a-SnO₂-ZnO-Ga₂O₃-In₂O₃ (molar ratio 52:32.4:11:4.6) | r2SCAN+rVV10 (remark: a learned potential made the glass) | vibrational entropy at 300 K 2.49 k_B per atom | zero-point energy 65.9 meV per atom
Y2Ni [#12] | r²SCAN | distance to the convex hull 6 meV per atom | E_coh 4.55 eV per atom | density of states at the Fermi energy 0.85 per eV per atom | Sommerfeld parameter γ from the bare DOS at EF 6.03 mJ/(mol K²) | D_calc 5.34 g/cc
NbPt4S6Se4 [#156], uniaxial ε_[11-20] = +2.4%, ε⊥ = 0 | PBEsol+DMFT | linear specific heat coefficient γ 9.25 mJ/(mol K²)
Ir3PtNi2 [#156] | PBEsol+DMFT | linear specific heat coefficient γ 41.106 mJ/(mol K²)